First-principles data

Si4GeSn3 [R3m] / DFT-HSE06 / lowest optical phonon at the zone centre (negative if imaginary): 38.51 cm⁻¹
K$_2$HgO$_2$ [I4/mmm, no. 139], p-type conduction / HSE06 with spin–orbit coupling / highest power factor over relaxation time (300 K): 8.4 ×10¹⁰ W/(m K² s) / highest power factor over relaxation time (600 K): 18 ×10¹⁰ W/(m K² s) / highest power factor over relaxation time (900 K): 21 ×10¹⁰ W/(m K² s)
ZrVSe$_4$ [C2/m, no. 12] / r2SCAN+rVV10 / magnetisation: 0.093 T / spin polarisation at Fermi level: 50 %
Ag$_2$In$_2$SnS$_6$ [C2/m, no. 12] / DFT-r2SCAN / energy above hull: 36 meV/atom / cohesive energy: 3.40 eV/atom / density: 5.21 g/cm³ / formation energy with spin-orbit coupling: -0.528 eV/atom
Ta$_4$W$_3$Pt [Pmmm, no. 47] / DFT-r2SCAN / volume: 16.8 Å³ per atom
orthorhombic YF$_3$(010) grown on cubic Cu$_3$VS$_4$(110) / r2SCAN+rVV10 / work of separation: 0.47 J/m² / shortest distance across: 2.01 Å / interface dipole: -0.33 eV
ZnMnRuO$_6$ [P4$_2$nm, no. 102] / r2SCAN+U / electrons per atom (filled shells, O 2p): 4.9 / band centre from the valence band top (filled shells, O 2p): -3.55 eV
Ru2FeGa [P4/mmm] / DFT-r2SCAN / net moment: 0.00 μB per atom
AgCo$_2$F$_6$ [P$\bar{1}$, no. 2] / r2SCAN+U / elastic constant (C11): 72.6 GPa / elastic constant (C12): 64.7 GPa / elastic constant (C13): 63.2 GPa / elastic constant (C22): 135 GPa / elastic constant (C23): 83.3 GPa / elastic constant (C33): 128 GPa
LaYAg$_2$ [P4/mmm, no. 123] / DFT-r2SCAN / interband ε2 (0.5 eV): 49 / interband ε2 (0.75 eV): 35 / interband ε2 (1 eV): 27 / interband ε2 (1.25 eV): 19 / interband ε2 (1.5 eV): 15 / interband ε2 (2 eV): 9.6
C$_{10}$H$_{12}$Br$_7$Mo$_3$S$_8$ [P$\bar{1}$, no. 2] / r2SCAN+rVV10 / electrons per atom (filled shells, Br 4p): 5.3 / band centre from the valence band top (filled shells, Br 4p): -3.17 eV
Ag4SnSe5 [P-1], (01-2) surface / r2SCAN+rVV10 / surface energy: 0.30 J/m²
Rh2SiAs [Pmn21] / DFT-r2SCAN / volume: 14.7 Å³ per atom
Ba$_2$Ca$_2$BiSbS [I4mm, no. 107], p-type conduction / r2SCAN with spin–orbit coupling (remark: The undoped crystal's own electrons and holes change the coefficient by 10 μV/K or more up to 10¹⁸ per cm³ at 600 K and up to 10¹⁹ at 900 K, and the second set's often at heavier doping and lower temperature too. Those values hang on the gap, and on giving electrons and holes the same relaxation time. r2SCAN usually makes a gap too narrow. HSE06 gives these bands a gap of 0.56 eV) / Seebeck coefficient at 600 K (doping 1e+18 per cm³): 364 μV/K / Seebeck coefficient at 600 K (doping 1e+19 per cm³): 304 μV/K / Seebeck coefficient at 600 K (doping 1e+20 per cm³): 136 μV/K / Seebeck coefficient at 600 K (doping 1e+21 per cm³): 36 μV/K
NiRhBO$_5$ [P$\bar{1}$, no. 2] / DFT-HSE06 / sizes of the largest moments within atomic spheres (Ni): 1.62 μB / sizes of the largest moments within atomic spheres (Rh): 0.78 μB / sizes of the largest moments within atomic spheres (O): 0.32 μB
ZrFe4As2 [P42/mnm] / DFT-r2SCAN / electrons per atom (filled shells, Zr 4d): 3.3 / band centre from the Fermi level (filled shells, Zr 4d): -2.81 eV / electrons per atom (filled shells, Fe 3d): 6.8 / band centre from the Fermi level (filled shells, Fe 3d): -2.78 eV / electrons per atom (filled shells, As 4s): 1.6 / band centre from the Fermi level (filled shells, As 4s): -12.86 eV
Ba$_2$ZnAsBi [Cmc2$_1$, no. 36] / DFT-r2SCAN / energy of formation: -0.99 eV per atom
monoclinic Zn$_3$Mo$_2$O$_9$(001) grown on α-Li$_3$N(10$\bar{1}$0) / r2SCAN+rVV10 / work of separation: 1.64 J/m² / shortest distance across: 1.84 Å / interface dipole: 1.40 eV
La2Co4GeSi3 [P4mm] / DFT-r2SCAN / states at the Fermi level: 0.59 per eV per atom
Ta$_4$WSb$_3$As [Cm, no. 8] / r2SCAN+rVV10 / density: 12.52 g/cm³ / energy above competing phases: 56 meV/atom / cohesive energy: 6.15 eV/atom / states at Fermi level: 0.34 per eV per atom
ordered In₀.₂₅Al₀.₂₅Ga₀.₅Te₀.₂₅Se₀.₇₅ [Cm], +1.6% biaxial strain in (100), no Poisson relaxation / r2SCAN+D3(BJ) / lowest optical phonon at the zone centre (negative if imaginary): 48.71 cm⁻¹
Hg$_2$SnSiP$_4$ [I$\bar{4}$, no. 82] / TM (remark: doubtful: it includes the strain energy of another functional's geometry) / energy of formation: 0.03 eV per atom
rock salt ZnO, -1.5% [111] uniaxial strain / DFT-HSE06 (remark: doubtful) / hole mass (harmonic mean over directions): 0.743 m_e [lab value: unstrained ZnO (wurtzite, P63mc): hole mass = 0.59 m_e (single value)]
MnCrB4 [P6/mmm] / optB86b-vdW / density of states within about 0.4 eV of the Fermi level: 0.567 states/eV per atom / spin polarisation near the Fermi level: 28.59 % / largest spin moment on one atom: 1.708 μB